r²SCAN+U predicts that NiO8Ru2Sr [C2/m, #12] has a m*_DOS (electrons) of 3.9 mₑ, a conduction band effective density of states N_c at room temperature of 1.9e+20 per cm³, a spacing of the two lowest conduction bands in the spin channel of the CBM of 0.05 eV, a m_h of 5.7 mₑ, a valence-band density-of-states effective mass of 5.6 mₑ and an effective density of states in the valence band at room temperature of 3.3e+20 per cm³.

r²SCAN+U predicts that HfMnO6Y2 [P2_1/c, #14] has a m*_DOS (electrons) of 4.7 mₑ, a conduction band effective density of states N_c at room temperature of 2.5e+20 per cm³, a spacing of the two lowest conduction bands in the spin channel of the CBM of 0.00 eV, a m_h of 16 mₑ, a valence-band density-of-states effective mass of 12 mₑ and an effective density of states in the valence band at room temperature of 1e+21 per cm³.

r²SCAN+U shifted to the HSE06 gap predicts that Al2MnO8Te [Cmmm, #65] has a direct-transition absorption onset at α = 1 × 10⁴ cm⁻¹ of 3.32 eV, a calculated absorption onset relative to the band gap of 0.38 eV, a direct-transition absorption onset at α = 10 × 10⁴ cm⁻¹ of 4.22 eV, an α_direct at λ = 589 nm of 0.00 per μm and an ideal solar cell efficiency η (thickness L = 0.5 μm, direct absorption) of 2.1 %.

DFT-PBEsol gives BaO8V5 [P4/m, #83] (remark: without LO-TO splitting) a highest optical phonon frequency at Γ of 627 cm^-1.

DFT-r2SCAN predicts that AcCa2NbO6 [Pc, #7] has an EFG V_zz (Ac) of -27.0 ×10²¹ V/m², an EFG asymmetry parameter η at the Ac site of 0.22, an EFG V_zz (Nb) of -2.25 ×10²¹ V/m², an EFG asymmetry parameter η at the Nb site of 0.95, a Nb quadrupolar coupling magnitude of 17.4 MHz and a frequency of the uppermost Nb NQR line of 2.68 MHz.

DFT-r2SCAN gives AlC2LiN4 [Pbcn, #60] a largest ω_LO among the polar modes of 2311 cm^-1.

r²SCAN with the gap of HSE06, with independent particles gives Ta3N5 [Cmcm] a max. principal optical refractive index extrapolated to zero photon energy of 2.96 and an E_0 (Wemple-DiDomenico model) of 5.4 eV.

DFT-r2SCAN gives CuGaS3Zn [P2_1, #4] a bulk modulus B of 82 GPa.

DFT-r2SCAN gives TlCdHfF7 [Cmcm] a m*_DOS (electrons) of 1.6 mₑ, a conduction band effective density of states N_c at room temperature of 4.9e+19 per cm³, an energy distance from the lowest conduction band to the next of 0.63 eV, a m_h of 5.4 mₑ, a valence-band density-of-states effective mass of 11 mₑ and an effective density of states in the valence band at room temperature of 9.3e+20 per cm³.

MACE-MPA-0 (machine-learned potential) predicts that ordered NdP0.5Sb0.5 [P4/mmm, #123] (remark: not the ground state) has an atomic volume of 29.3 A^3/atom.

DFT-PBEsol predicts that ordered Sn0.1Si0.9 [I-4, #82] has a hole effective mass (harmonic mean over directions) of 0.209 mₑ, a polycrystalline shear modulus in the Voigt-Reuss-Hill approximation of 56.02 GPa, a Hill Young's modulus E_H of 138.2 GPa, a C11 of 151.4 GPa and a C12 of 49.01 GPa.

DFT-r2SCAN gives Ga9Sr5 [R-3m, #166] a (ρλ)_max (worst transport axis) of 115 ×10⁻¹⁶ Ω m².

r²SCAN with HSE06 band edges predicts that a HfRh/4H-SiC(0001) Schottky contact (remark: this method failed its lab check) has a Schottky barrier to the conduction band of 1.20 eV and a Schottky barrier to the valence band of 1.93 eV.

DFT-HSE06 predicts that MgPb3Se4 [R-3m, #166] has a ρ_calc of 7.379 g cm⁻³, a mean nearest-neighbour (NN) spacing of 2.969 Å, a length of lattice vector a of 4.228 Å, a unit cell dimension c of 41.94 Å and a Mg-site bond length averaged over the 6 nearest neighbours of 2.831 Å.

DFT-PBEsol predicts that IrMnP8 [C2/c, #15] has a ρ_calc of 5.45 g cm⁻³ and an energy above the convex hull of competing phases of 47 meV atom⁻¹.

DFT-r2SCAN gives NdPdSb2 [P4/nmm, #129] (remark: 4f levels left out) a calculated E_g^SOC of 0.00 eV.

DFT-r2SCAN predicts that Ba2SrAu6 [P6/mmm] has a N(E_F) of 0.30 per eV per atom.

DFT-r2SCAN predicts that AuSc2Si [Amm2, #38] has a CIELAB lightness of 78, a redness (a*) of -4, a b* coordinate in CIELAB colour space of 12 and a colour coordinate C* (CIELAB) of 13.

DFT-r2SCAN predicts that Co2Hf2Si3Zr [Cmcm, #63] has a formation energy of -0.83 eV per atom.

DFT-r2SCAN predicts that AlCa3GaGe2 [Imm2, #44] has a single-crystal elastic constant C44 of 28.3 GPa, a single-crystal elastic constant C55 of 40.9 GPa and a single-crystal elastic constant C66 of 38.3 GPa.

DFT-r2SCAN predicts that Bi2CSc4 [I4/mmm, #139] has an atomic volume of 21.9 A^3/atom.

PET-OMat-S (machine-learned potential) predicts that BGaIn2P4 [Pm, #6] (remark: without LO-TO splitting) has a highest optical phonon frequency at Γ of 646 cm^-1.

r²SCAN+rVV10 gives I4/mmm La2BiO2(101) on F-43m ZnS(110) (remark: this method failed a lab check: work of separation) an interface separation energy of 0.682 J/m².

DFT-r2SCAN predicts that bismuth scandium oxide [R3m, #160] has a single-crystal elastic constant C11 of 187 GPa, a single-crystal elastic constant C12 of 82.7 GPa, a single-crystal elastic constant C13 of 41.6 GPa, a single-crystal elastic constant C33 of 133 GPa, a single-crystal elastic constant C44 of 28.4 GPa and a single-crystal elastic constant C14 of -6.8 GPa.

r²SCAN shifted to the HSE06 gap with spin–orbit coupling predicts that Ba2Bi2Ca2Se [I4/mmm, #139] has an ordinary-ray index of refraction at a wavelength of 589 nm of 3.27 and a refractive index for 589 nm light polarised parallel to the c-axis of 3.84.

DFT-r2SCAN predicts that AlNO2Zn2 [Cmc2_1, #36] (T = 600 K) has a 50% thermal conductivity accumulation frequency at 100 nm grain size of 87 cm^-1 and a 90% thermal conductivity accumulation frequency at 100 nm grain size of 188 cm^-1.

DD-PBE0 gives Ge substituting for V in CsVCl6 [F-43m] (1 in 4) a calculated largest gap near E_F of 1.637 eV, a net μ_spin per cell of 1 μB and a largest atomic spin magnetic moment of 0.128 μB.

DFT-r2SCAN gives Bi2NiTi4 [I4/mcm, #140] a shortest Ni–Ni bond length of 2.39 Å, a nearest-neighbour bond length d(Ti–Ni) of 2.56 Å and a nearest-neighbour bond length d(Ti–Bi) of 2.96 Å.

r²SCAN+rVV10 gives La4P3S [Cmmm] an unscreened Drude plasma frequency ħω_p of 3.42 eV, a position of the lowest plasmon resonance of 1.09 eV, a width of the transparent window on the high-energy side of the plasmon of 0.37 eV, a percentage of solar radiation absorbed by an opaque slab of 67 %, a T_lum (film thickness 10 nm) of 52 % and a width of the photon-energy range with hyperbolic dispersion of 0.00 eV.

DFT-HSE06 predicts that CdSb2Sr [P4/nmm, #129] has an atomic volume of 29.8 A^3/atom.

DFT-r2SCAN predicts that ordered In0.25Ga0.25Al0.5N [P-42m, #111] has an atomic volume of 11.8 A^3/atom.

PET-OMat-S (machine-learned potential) gives Ni4W [R-3m, #166] a minimum optical phonon frequency ω_min at the Γ point (imaginary modes negative) of 70.96 cm^-1.